Calculated properties

* LiCa4B3N6 (space group Im-3m), absolute temperature 300 K: r²SCAN percentage ratio of third-order to harmonic forces under classical thermal sampling 16, percentage of the inverse lifetime of heat-carrying phonons due to four-phonon collisions 14
* CsBi(SeO4)2 (space group R-3): r²SCAN calculated bandgap energy 3.9 eV
* film of cubic PbSe(111) on rhombohedral Bi2Te3(0001): r2SCAN+rVV10 with HSE06 band edges hole barrier from PbSe into Bi2Te3 1.06 eV, electron barrier from Bi2Te3 into PbSe 1.11 eV
* LaCo2AlC (space group Cmcm): r²SCAN 5d-projected electron count per La site in the occupied bands 2.3, lanthanum 5d band centre (filled states only, Fermi level at zero) -2.86 eV, 4f-projected electron count per La site in the occupied bands 0.2, lanthanum 4f band centre (filled states only, Fermi level at zero) -2.01 eV, 3d-projected electron count per Co site in the occupied bands 7.8, cobalt 3d band centre (filled states only, Fermi level at zero) -2.04 eV
* LiBeB (space group P2_1/m): r2SCAN+rVV10 magnetic moment 0.0 μ_B/atom
* Rb2ReBr5Cl (space group I4mm): r2SCAN+rVV10 shifted to the HSE06 gap direct absorption edge (α = 1 μm⁻¹) 3.08 eV, calculated absorption onset relative to the band gap 0.42 eV, direct absorption edge (α = 10 μm⁻¹) 3.13 eV, direct absorption coefficient at 589 nm 0.00 per μm, ideal solar cell efficiency for a 0.5 μm thick absorber with direct absorption only 2.8 %
* Ga4In2PSb5 (space group P3m1), under biaxial strain of -1.2% in the (11-20) plane: PBEsol average volume per atom 29 Å3/atom
* double perovskite strontium yttrium tantalate, strontium-on-yttrium antisite: r2SCAN with HSE06 band edges PL FWHM (300 K, electron capture, initial charge 0) 0.76 eV
* Sc4IrCu3 (space group R-3m): r²SCAN total DOS at the Fermi energy calculated with SOC 0.68 per eV per atom, E_coh with spin-orbit coupling 4.77 eV/atom
* Rb2SeI2Br4 (space group I4/m): r2SCAN+rVV10 shifted to the HSE06 gap calculated absorption onset relative to the band gap 0.35 eV, direct absorption edge (α = 10 μm⁻¹) 2.44 eV, direct absorption coefficient at 589 nm 0.00 per μm, ideal solar cell efficiency for a 0.5 μm thick absorber with direct absorption only 14.5 %
* HgZn4Te5 (space group R3m): PET-OMat-S (machine-learned potential) frequency of the lowest Γ-point optical mode (negative values denote imaginary frequencies) 21.83 cm-1
* PtCoGe (space group P3m1), (11-20) surface, 8.1 Å film: SevenNet-l3i5 (machine-learned potential) surface energy per unit area 1.1 J m-2
* Y2Mg3Pd2 (space group C2/m): r²SCAN single-crystal elastic constant C44 49.9 GPa, single-crystal elastic constant C55 33.8 GPa, single-crystal elastic constant C66 24.2 GPa, single-crystal elastic constant C15 -4.5 GPa, single-crystal elastic constant C25 0.3 GPa, single-crystal elastic constant C35 7.6 GPa
* K2ThO3 (space group C2/m): r²SCAN E(VB) − E(VB−1) 0.03 eV
* NaNb3O8 (sodium triniobate) (space group P2_1/c): r²SCAN ρ_calc 4.87 g/cm3, energy above the lowest-energy combination of other phases -14 meV/atom, cohesive energy of the solid 6.44 eV/atom
* ScZr3 (space group Imm2): r²SCAN interband imaginary permittivity ε″ at 3 eV 15, interband imaginary permittivity ε″ at 5 eV 7.3
* GaN (gallium mononitride), indium at the gallium position adjacent to a fluorine interstitial defect: r²SCAN (remark: In_Ga–F_i can rearrange into a lower defect) metastable (0/−) CTL above the VBM 0.05 eV
* IrPdCuGa (space group F-43m), +2% biaxial strain in the (001) plane: r²SCAN frequency of the lowest Γ-point optical mode (negative values denote imaginary frequencies) 133.7 cm-1
* Rb3U3VS8 (space group R-3m): r2SCAN+rVV10 magnetisation μ0M 0.28 T, spin polarization at the Fermi level 100 %
* Nb2Fe6B (space group I4/mmm): r²SCAN (ρλ)_max (worst transport axis) 18.4 ×10⁻¹⁶ Ω m²
* CaLaMgTaO6 (space group Pc): fully quasi-harmonic phonons in HSE06 (with r2SCAN's k-mesh correction) average linear thermal expansion coefficient at 300 K (HSE06, full QHA) 9.5 ppm/°C
* Cu2ZnSiSe2S2 (space group C2), electrons in the conduction band: r2SCAN + SOC maximum S²σ/τ at 300 K for abs(S) ≥ 100 μV/K 1.7 ×10¹⁰ W/(m K² s), maximum S²σ/τ at 600 K for abs(S) ≥ 100 μV/K 6.1 ×10¹⁰ W/(m K² s)
* trigonal PtS2(0001)/δ-ZnCl2(010) interface: r2SCAN+rVV10 interface separation energy 0.216 J m-2, d_min (film–substrate) 2.53 Å, dipole-induced potential shift at the interface -0.771 eV
* ordered Mg0.25Cd0.25Zn0.5O (space group R3m), -2% uniaxial strain parallel to [0001]: r²SCAN cell length a 3.312 Å, c-axis length 32.28 Å, ρ_calc 5.385 g/cm3, mean nearest-neighbour distance 1.978 Å, smallest first-neighbour distance of magnesium 1.949 Å, maximum distance from Mg to its first-shell neighbors 1.992 Å